Simulation summary

At the r2SCAN meta-GGA level, HfNi14Si (P4/mmm) (remark: the magnetic order is undecided) shows a net moment per formula unit of 6.85 μB.
At the r2SCAN meta-GGA level, Co12GdB6 (R-3m) shows a net moment per formula unit of 2.54 μB.
According to r²SCAN+rVV10, kosmochlor (CrNaSi2O6) has a net moment per formula unit of 3.0 μB.
According to r2SCAN meta-GGA, YAcF6 (Pm-3) has a net moment per formula unit of 0.00 μB.
At the rVV10 level, MoNbSe2Te2 (P3m1) (remark: doubtful: two programs disagree under rVV10; another spin order may be lower) shows a net moment per formula unit of 0.63 μB.
According to r2SCAN meta-GGA, Nb2S3 (P6_3/mmc) has a net moment per formula unit of 0.00 μB.
At the r²SCAN+rVV10 level, InMn2O4 (Imma) shows a net moment per formula unit of 0.00 μB.
At the r2SCAN meta-GGA level, Fe2Ti13 (P-1) shows a net moment per formula unit of 0.00 μB.
At the r²SCAN+rVV10 level, PtK2Sb2 (Cmcm) shows a net moment per formula unit of 0.00 μB.
According to r2SCAN meta-GGA, Ga4Ir4Ca (Imm2) has a net moment per formula unit of 0.00 μB.
At the r²SCAN+rVV10 level, MgOHF (Pnma) shows a net moment per formula unit of 0.00 μB.
According to r2SCAN meta-GGA, GaTi2C MAX phase has a net moment per formula unit of 0.00 μB.